B4 Hf1 Zr1 (space group No. 191), 1 + 1 superlattice | LDA | formation energy -1.15 eV/atom
Au1 H3 Pd6 (space group No. 1) | r²SCAN | absorption of a small sphere in water (400 to 700 nm) 21 μm²/μm³ | absorption of a small sphere in water (700 to 1350 nm) 4.8 μm²/μm³
W2GeP (space group P4mm) | LDA | density of states within about 0.2 eV of the Fermi level 0.319 states/eV per atom | mean Fermi velocity 5.567 10⁵ m/s
half-Heusler ScPdSb (space group F-43m), (110) surface, ending in ScPdSb over ScPdSb | r²SCAN | surface energy 1.32 J/m2
C2 Cr3 Ga1 (space group No. 194) | GGA-PBEsol | volume 10.0 Å³/atom
MnFe2TiO6 (space group R3) | r2SCAN+U with independent particles and r2SCAN+U's gap | spread of the onset of absorption between polarisations 0.00 eV | electronic permittivity by independent particles 7.03 | absorption coefficient at 589 nm 21.08 per μm | limiting solar efficiency of a film 30 nm thick 17.4 %
Cl1 Tl1 (space group No. 221) | HSEsol | calculated band gap 2.58 eV [experimental value: band gap 3.2 eV (cubic)]
CoCrF6 (space group R-3) | GGA-PBEsol | density of states within about 0.2 eV of the Fermi level 0.730 states/eV per atom | spin polarisation near the Fermi level -100 % | largest spin moment on one atom 2.864 μB
NbCr2MnO8 (space group Cm) | r²SCAN | density of states within about 0.4 eV of the Fermi level 0.173 states/eV per atom | spin polarisation near the Fermi level 99.99 % | largest spin moment on one atom 2.750 μB
Be1 Ca1 Cd1 F4 O4 S1 (space group No. 38) | r²SCAN | volume 12.1 Å³/atom
Ba3Mg8Zn3 (space group Immm) | r²SCAN | mean Bader basin volume (Ba) 32.5 Å³ | mean Bader basin volume (Mg) 21.7 Å³ | mean Bader basin volume (Zn) 45.5 Å³
Ba1 Mg1 Nb1 O6 Y1 (space group No. 1) | r²SCAN | electronic permittivity 4.31 | ionic permittivity 16.2 | refractive index 2.08 | birefringence 0.053 | reflectance below the gap 0.122 | electronic polarisability 16.0 Å³ per formula unit